First-principles data

With DFT (r2SCAN), we obtain for the (110) LaPd3Se4 surface [Pm-3n] (remark: on the second side of (110), nearest to Pd) an energy of dissociatively adsorbed CH4 with adjacent fragments, using the r²SCAN functional of 0.62 eV.